crystal; symmetry; case; theory; remark; result; experiment
ordered Sc₀.₅Ga₀.₅N; Pna2₁, no. 33; -; HSE06 hybrid DFT; -; volume per atom 12.7 Å^3/atom; -
Ca2PtSnO6; P21/c; electrons; HSE06 with spin–orbit coupling; -; "Seebeck coefficient at room temperature and a carrier concentration of 1e+18 cm⁻³ -591 uV/K; Seebeck coefficient at room temperature and a carrier concentration of 1e+19 cm⁻³ -394 uV/K; Seebeck coefficient at room temperature and a carrier concentration of 1e+20 cm⁻³ -208 uV/K; Seebeck coefficient at room temperature and a carrier concentration of 1e+21 cm⁻³ -65 uV/K"; -
rankinite (Ca₃Si₂O₇); -; -; r2SCAN meta-GGA; -; "high-frequency dielectric constant ε_∞ 2.80; vibrational part of the static dielectric constant 6.24; refr. index 1.67; Δn 0.008; sub-bandgap reflectance 0.063; electronic contribution to the polarizability 14.4 Å³ per formula unit"; refractive index = 1.644 (rankinite, at 589 nm, biaxial crystal), size of the birefringence = 0.009 (rankinite, single crystal, at 589 nm)
Sr₂NiCuSn₄; Amm2, no. 38; -; r2SCAN meta-GGA; -; "EFG V_zz (Ni) 1.88 ×10²¹ V/m²; EFG asymmetry (Ni) 0.95; magnitude of C_Q(Ni) 7.35 MHz; highest nuclear quadrupole resonance frequency of nickel 4.20 MHz; EFG V_zz (Cu) 0.86 ×10²¹ V/m²; EFG asymmetry (Cu) 0.75"; -
Ge(110) on a Sr₃SiO(100) substrate; -; -; r2SCAN+rVV10; -; "work of separation W_sep 1.69 J m⁻²; shortest interfacial contact distance 2.28 Å; interface dipole 2.59 eV"; -
triclinic NbS₃; -; evaluated at temperature T = 300 K; r2SCAN+rVV10; -; "phonon frequency below which 50% of the heat is carried 67 1/cm; phonon frequency below which 90% of the heat is carried 139 1/cm"; -
Cd4TeS3; R3m; -; r2SCAN+rVV10; -; VB1–VB2 splitting 0.00 eV; -
Mg₃In₄Sn₄; C2/m, no. 12; -; r2SCAN meta-GGA; -; "interband contribution to ε_2 at 3 eV 8.3; interband contribution to ε_2 at 5 eV 2.4"; -
Sr₆AgAu₅; Cmmm, no. 65; -; r2SCAN meta-GGA; -; "4d-projected local density of states at the Fermi level per eV per strontium atom 0.91; 4d-projected local density of states at the Fermi level per eV per silver atom 0.033; 5d-projected local density of states at the Fermi level per eV per gold atom 0.052"; -
MgPd₂; Fd3̄m, no. 227; -; r2SCAN meta-GGA; -; "mass density 7.76 g/cc; cohesive energy (E_coh) 3.70 eV/atom; electronic density of states at the Fermi level N(E_F) 0.579 per eV per atom"; -
ordered Sb₂Se₁.₅S₁.₅; Pmc2₁, no. 26; S_Sb, 2b position, fractional coordinates 0.5, 0.21, 0.62; r2SCAN+rVV10 with HSE06 band edges; further charges may be stable; "ZPL energy for electron capture by the +1 charge state 0.78 eV; relaxation energy E_rel (electron capture, initial charge +1) 0.84 eV; ⟨ħω⟩ (e⁻ capture, initial q = +1) 10 meV; Huang–Rhys factor (lower bound) for electron capture in the +1 charge state 81.2; classical ΔE_b for nonradiative electron capture at charge +1 0.00 eV"; -
C₁₆H₁₀O₁₀Zn₂; P1̄, no. 2; -; r2SCAN+rVV10; -; "electron effective mass along a direction 4° from [100] 3.4 m₀; electron effective mass at 14° from the normal to the ac plane 25 m₀"; -
LaSbF₈; P2₁/m, no. 11; -; r2SCAN meta-GGA; -; "m_h at 2° to [100] 14 m₀; hole effective mass along the b axis 17 m₀"; -
InSiP₃; Pnma, no. 62; -; HSE06 with spin–orbit coupling; -; "thermopower S (undoped, a direction, 300 K) -534 uV/K; thermopower S (undoped, a direction, 600 K) -256 uV/K; thermopower S (undoped, a direction, 900 K) -155 uV/K; thermopower S (undoped, b direction, 300 K) -472 uV/K; thermopower S (undoped, b direction, 600 K) -306 uV/K; thermopower S (undoped, b direction, 900 K) -248 uV/K"; -
wurtzite CdTe; P63mc; holes; HSE06 with spin–orbit coupling; -; "Seebeck coefficient at 600 K and a carrier concentration of 1e+18 cm⁻³ 563 uV/K; Seebeck coefficient at 600 K and a carrier concentration of 1e+19 cm⁻³ 367 uV/K; Seebeck coefficient at 600 K and a carrier concentration of 1e+20 cm⁻³ 183 uV/K; Seebeck coefficient at 600 K and a carrier concentration of 1e+21 cm⁻³ 56 uV/K"; -
La₄RhPtTe₂; P2/m, no. 10; -; r2SCAN+rVV10; -; "interband contribution to ε_2 at 3 eV 12; interband contribution to ε_2 at 5 eV 8.5"; -